GeSi2N4 [I-42d] was studied in PBE, where its cell volume equals 291.5 Å³ and its number of formula units Z equals 4.
Within PBEsol, InGaF6 [R-3] is found to have a cell volume (hexagonal axes) of 318.4 Å³ and a number of atoms in the cell of 24.
Within PBE+D3(BJ), HfPtS4 [P2/m] is found to have a cell volume (Z = 1) of 118.4 Å³.
ZnGaPS [R3m] was studied in r2SCAN, where its cell volume (hexagonal axes) equals 239.8 Å³ and its number of atoms in the cell equals 12.
PtRhF8 [C2] was studied in r2SCAN, where its cell volume equals 253.6 Å³ and its number of atoms in the cell equals 20.
ordered Al0.2In0.8As0.6Sb0.4 [Cm] was studied in PBEsol, where its cell volume (20 atoms) equals 587.8 Å³.
Within PET-OMAD-S (machine-learned potential), Sn3N4 [I-43d] is found to have a cell volume of 411.1 Å³ and a number of atoms in the cell of 28.
Within HSE06+D3, Te2IBr [C2/m] is found to have a cell volume of 527.5 Å³, a number of formula units Z of 4 and a volume per atom of 32.97 Å³.
Sc2V3Cu [R-3m] was studied in PET-OMat-S (machine-learned potential), where its cell volume (hexagonal axes, 18 atoms) equals 293.7 Å³.
TiTaMo6 [Amm2] was studied in SevenNet-0 (machine-learned potential), where its cell volume equals 259.1 Å³, its number of formula units Z equals 2 and its volume per atom equals 16.19 Å³.
Within PET-OMat-S (machine-learned potential), ScPt3Ge [P4mm] is found to have a cell volume of 93.32 Å³ and a number of atoms in the cell of 5.
alpha-cesium tin iodide [Pm-3m] was studied in PBEsol, where its cell volume equals 233.0 Å³ and its number of atoms in the cell equals 5.